{"formula": "NiCo2Pt", "sg": "P4/mmm, No. 123", "xc": "r2SCAN+rVV10", "conventional cell volume [Å³]": 47.78, "number of formula units Z": 1}
{"formula": "NbMoAs2", "sg": "Imm2, No. 44", "xc": "PET-OMat-S (machine-learned potential)", "conventional cell volume [Å³]": 136.4, "number of formula units Z": 2}
{"formula": "Mg6Si2SO", "sg": "C2/m, No. 12", "xc": "r²SCAN", "conventional cell volume (Z = 2) [Å³]": 355.3}
{"formula": "HfTiGe2S2", "sg": "P4/nmm", "xc": "r²SCAN", "conventional cell volume (12 atoms) [Å³]": 198.8}
{"formula": "InGaN2", "sg": "P3m1, No. 156", "xc": "GGA-PBE", "conventional cell volume (4 atoms) [Å³]": 55.62}
{"formula": "barium aluminum niobate", "sg": "P4/mmm, No. 123", "xc": "GGA-PBE", "conventional cell volume [Å³]": 132.0, "number of formula units Z": 1}
{"formula": "FeCo8Ir3B4", "sg": "Pm", "xc": "r²SCAN", "conventional cell volume (16 atoms) [Å³]": 162.1}
{"formula": "NbCo2Pt", "sg": "Fm-3m", "xc": "HSE06", "conventional cell volume (Z = 4) [Å³]": 226.3}
{"formula": "Be49C17N10", "sg": "F-43m, No. 216", "xc": "r2SCANh", "conventional cell volume (Z = 4) [Å³]": 2037}
{"formula": "Sr2Sc2InGa", "sg": "Imma, No. 74", "xc": "PET-MAD-S 1.6 (machine-learned potential)", "conventional cell volume [Å³]": 726.7, "number of formula units Z": 4, "volume per atom [Å³]": 30.28}
{"formula": "Sc4Co7Ge6", "sg": "Im-3m, No. 229", "xc": "r2SCAN+rVV10", "conventional cell volume [Å³]": 470.9, "number of formula units Z": 2, "volume per atom [Å³]": 13.85}
{"formula": "Nd4O4Se3", "sg": "Amm2, No. 38", "xc": "r2SCAN+rVV10", "conventional cell volume (22 atoms) [Å³]": 436.0}